Simulation summary

[r²SCAN+rVV10] BiSnCl5 (P63/m): volume = 26.6 Å³ per atom